Simulation summary

crystal	space group	case	functional	remark	result
Au1 La2 Rh1	R3̄m	-	r²SCAN	-	electrons per atom (filled shells, Au 5d) 9.6; band centre from the Fermi level (filled shells, Au 5d) -4.98 eV
Eu1 Ge2 Zn2	I4/mmm	-	r²SCAN	-	mean Bader charge (Eu) 1.32 e; mean Bader charge (Zn) 0.13 e; mean Bader charge (Ge) -0.80 e
Bi2 Cs1 Ga2	I4/mmm	-	r2SCAN+rVV10	-	states at the Fermi level per eV per atom of its element (Ga 4s) 0.12; states at the Fermi level per eV per atom of its element (Ga 4p) 0.091; states at the Fermi level per eV per atom of its element (Bi 6s) 0.005; states at the Fermi level per eV per atom of its element (Bi 6p) 0.095
Ga2 Sr1 Te4	I422	-	r2SCAN and r2SCAN+rVV10	signs depend on the cell's orientation	ions' part of the Pockels coefficient (r41) -0.50 pm/V
cubic CdTe(100) deposited on tetragonal RbAlF₄(100)	-	-	r2SCAN+rVV10 with HSE06 band edges	-	valence offset (film less substrate) 5.78 eV; conduction offset (film less substrate) -2.59 eV
In5 Rh1 Yb1	P4/mmm	-	r²SCAN	-	absorption of a small sphere in water (400 to 700 nm) 14 μm²/μm³; absorption of a small sphere in water (700 to 1350 nm) 4.3 μm²/μm³
Hf1 S2 Se2 Zr1	P1	-	rVV10	-	energy of formation -1.50 eV/atom
Ru3 Si2 Zn1	P4/mmm	at a pressure of 6 GPa	LDA	-	density of states within about 0.2 eV of the Fermi level 0.617 states/eV per atom
Pt1 Ru1 Si2 Y1	I4̄m2	-	r²SCAN	-	volume 16.5 Å³/atom
TiTaSe4	C2/m	-	r2SCAN+rVV10	-	absorption of a small sphere in water (400 to 700 nm) 18 μm²/μm³; absorption of a small sphere in water (700 to 1350 nm) 7.0 μm²/μm³
cubic CsAu(110) on top of cubic Ge(110)	-	-	r2SCAN+rVV10	-	work of separation 1.04 J/m²; shortest distance across 2.52 Å
C7H8S	P21	+2.4% biaxial strain in the (010) plane	r2SCAN+D3(BJ)	-	volume 10.4 Å³/atom